DFT (PBEsol) gives CuTl2PS2 in I-4m2 (remark: metallic, and in good metals electrons carry most of the heat; the lattice part leaves out scattering by electrons, so may be too high) a lowest optical phonon at the zone centre (negative if imaginary) of 31.47 cm⁻¹, a mean lattice thermal conductivity at 300 K of 5.016 W/(m K), a lattice thermal conductivity across the c axis at 300 K of 6.032 W/(m K) and a mean lattice thermal conductivity at 300 K with a single isotope of each element of 5.040 W/(m K). DFT (r2SCAN) predicts that intermetallic ZrW6Mo5 in Immm has a states at Fermi level with spin-orbit coupling of 0.43 per eV per atom.